Calculated properties

formula  space group  functional  wire-grid extinction ratio at 248 nm [dB]  wire-grid transmittance at 248 nm [%]
Cu5(SeO3)4Cl2  P21/c  Meep, on r2SCAN+U with the gap of HSE06  6.8  70
ZrTa3NbN6  P6322  Meep, on r2SCAN  39.6  43